Calculated properties

formula & space group & system & theory & r2SCAN electronic specific heat coefficient γ, including any spin-orbit correction [mJ/(mol K²)] \\
\hline
Al3Ba3Ge2Si & P-62m, hexagonal & spin-orbit: if heavy & r2SCAN with the coupling to phonons & 23.02 \\